Ga2Nb2Y (space group I4/mmm)
functional: DFT (r2SCAN)
wavelength of the dip in R(λ): 670 nm
dip reflectance: 40 %

Hg4Zn3Se2Te5 (space group R3m), +2.4% biaxial strain in the (11-20) plane, other dimensions held
functional: hybrid DFT (HSE06)
strain energy: 11.40 meV/atom
mean in-plane normal stress in the tension-positive convention: 2.318 GPa

ZrIrCuAl (space group P42/mmc)
functional: DFT (r2SCAN)
average volume per atom: 15.6 A^3/atom

In3ZnY2 (space group Pmm2)
functional: DFT (r2SCAN)
elastic tensor component C44: 47.7 GPa
elastic tensor component C55: 52.9 GPa
elastic tensor component C66: 55.8 GPa

SnZn2Sc5 (space group I4/mcm)
functional: DFT (r2SCAN)
σ_abs/V for a small spherical nanoparticle in water at λ = 400–700 nm: 21 μm²/μm³
σ_abs/V for a small spherical nanoparticle in water at λ = 700–1350 nm: 7.0 μm²/μm³

α-niobium dioxide, C incorporated on the O sublattice, 16f lattice site located at 0.01, 0.37, 0.99
functional: hybrid DFT (HSE06)
remark: further charges may be stable; The perfect crystal gains by a distortion that a defect or a carrier set off in another calculation, so it is probably unstable at 0 K, and these numbers are for the undistorted form
zero-phonon energy for hole capture at a centre of charge -1: 0.93 eV
relaxation energy E_rel (hole capture, initial charge -1): 0.57 eV
average phonon energy for hole capture in charge state -1: 62 meV
Huang–Rhys factor S (lower bound, hole capture, q = -1): 9.1
classical hole capture barrier from the configuration coordinate diagram (initial charge -1): 0.06 eV

HfZnBa2S5 (space group Cmc21)
functional: r2SCAN+rVV10
electron DOS mass m_de: 0.79 m_e
CB effective density of states at 300 K: 1.7e+19 cm⁻³
energy separation between the two lowest conduction bands: 0.30 eV
hole effective mass: 1.3 m_e
m*_DOS,h: 1.3 m_e
effective density of states at the valence band edge at 300 K: 3.6e+19 cm⁻³

Al2AgCuS2Se2 (space group P1)
functional: MACE-MPA-0 (machine-learned potential)
lowest optical-branch frequency at the BZ center (negative for an imaginary mode): 43.58 cm⁻¹

GaRh4ZrMg2 (space group P4/mmm)
functional: DFT (r2SCAN)
zirconium 4d occupation number per atom: 2.9
mean energy of the filled zirconium 4d states measured from the Fermi level: -3.04 eV
rhodium 4d occupation number per atom: 8.6
mean energy of the filled rhodium 4d states measured from the Fermi level: -2.56 eV
gallium 4s occupation number per atom: 1.2
mean energy of the filled gallium 4s states measured from the Fermi level: -7.25 eV

Co3ErB2 (space group P6/mmm)
functional: DFT (r2SCAN)
density of electronic states at ε_F: 0.34 per eV per atom

InPd5Sc6 (space group Immm)
functional: DFT (r2SCAN)
CIELAB lightness: 67
a*: 9
b*: 13
C* value in CIELAB color space: 16

Al4Au2Sr (space group Pnma)
functional: DFT (r2SCAN)
resistivity × MFP, worst axis: 66.6 ×10⁻¹⁶ Ω m²

Hf2VSSe5 (space group Cm), cell parameters taken from VPt2SSe5
functional: rev-vdW-DF2
net magnetization: 0.13 μ_B/atom

B3Al4As6Sb (space group Imm2)
functional: PET-MAD-S 1.6 (machine-learned potential)
lowest optical-branch frequency at the BZ center (negative for an imaginary mode): 56.45 cm⁻¹

LuNiAl2 (space group Cmcm)
functional: DFT (r2SCAN)
closest Ni–Al contact distance: 2.44 Å
closest Lu–Ni contact distance: 2.73 Å

InZnF6 (space group R-3), [0001]–[1-100] shear strain: +1.8%
functional: DFT (r2SCAN)
average nearest-neighbor distance ⟨d_NN⟩: 1.947 Å
shortest Zn nearest-neighbour distance: 1.923 Å
maximum first-shell Zn–neighbour separation r_max: 1.945 Å